{"compound": "triclinic C14H14N2", "space_group": "P-1", "method": "r2SCAN+rVV10", "mean Bader basin volume (C) [Å³]": 10.8, "mean Bader basin volume (H) [Å³]": 6.5, "mean Bader basin volume (N) [Å³]": 13.4}
{"compound": "monoclinic MgHg2Te3 (magnesium mercury telluride)", "space_group": "Cc", "system": "(010)-oriented surface, 13.7 Å film", "method": "r2SCAN+D3(BJ)", "surface energy [J/m2]": 0.36}
{"compound": "tetragonal CaPaMo2O8 (calcium protactinium molybdenum oxide)", "space_group": "I-4", "method": "r2SCAN+U", "density [g/cm³]": 6.65}
{"compound": "Y3Ir2Ge3", "space_group": "Cmcm", "method": "DFT (r2SCAN)", "states at Fermi level with spin-orbit coupling [per eV per atom]": 0.38}